First-principles data

Na3LiCr2O8 [Amm2] was studied in DFT (PBEsol), where its volume of the unit cell equals 369.1 Å³, its number of atoms in the cell equals 28 and its volume per atom equals 13.18 Å³.
Within DFT (PBEsol), CoNi2Sn2S2 [C2/m] is found to have a volume of the conventional unit cell of 217.2 Å³, a number of atoms in the cell of 14 and a volume per atom of 15.51 Å³.
Within r2SCAN+U, Na3Li3MnCl8 [R-3m] is found to have a cell volume (hexagonal axes) of 927.4 Å³ and a number of formula units Z of 3.
Within DFT-LDA, WC-type ZrSe is found to have a cell volume (Z = 1) of 38.15 Å³.
Cs2SrHgF6 [Fm-3m] was studied in r2SCAN meta-GGA, where its volume of the unit cell equals 816.4 Å³ and its number of atoms in the cell equals 40.
Rn [Im-3m] was studied in rVV10, where its unit cell volume (2 atoms) equals 119.7 Å³.
Within DFT (PBEsol), HfZrC2 [Imma] is found to have a volume of the unit cell (32 atoms) of 399.8 Å³.
Within DFT (PBEsol), Ru4PbSi3 [R3] is found to have a unit cell volume (hexagonal axes, 24 atoms) of 345.4 Å³.
cubic calcium titanate was studied in DFT (PBE), where its volume of the conventional unit cell (5 atoms) equals 58.78 Å³.
Within RPBE, Be5Zn [P6/mmm] is found to have a unit-cell volume of 58.03 Å³ and a number of formula units Z of 1.
Ag2CrGaF8 [Cmmm] was studied in DFT (PBEsol), where its cell volume (24 atoms) equals 338.5 Å³.
yttrium monosilicide [Pnma] was studied in r2SCAN meta-GGA, where its cell volume V equals 173.7 Å³ and its number of formula units Z equals 4.
La2CuAgGe2 [P-6m2] was studied in r2SCAN meta-GGA, where its unit cell volume equals 139.0 Å³ and its number of formula units Z equals 1.
vacancy-ordered double perovskite cesium hexachlorotungstate(IV) was studied in r2SCAN+U+rVV10, where its unit cell volume (36 atoms) equals 1063 Å³.
Within r2SCAN meta-GGA, ZnInSbO5 [Cmc2_1] is found to have a unit cell volume (Z = 4) of 420.5 Å³.
SrHf4N6 [C2/m] was studied in r2SCAN meta-GGA, where its cell volume (Z = 4) equals 606.3 Å³.